tetragonal ZnPb3S2Te2 (P4/mmm) | GGA-PBE | volume of the unit cell (8 atoms) 233.6 Å³ | volume per atom 29.21 Å³
tetragonal Ga2CuIr2MnV2 (P-4m2) | r²SCAN | volume of the unit cell (Z = 1) 107.8 Å³ | volume per atom 13.47 Å³
trigonal Ag-Sn compound Ag2Sn3 (P-3m1) | HSE | volume of the unit cell (Z = 1) 123.1 Å³
monoclinic Mg2C3 (dimagnesium tricarbide) (C2/m) | optPBE-vdW | volume of the unit cell (Z = 2) 110.1 Å³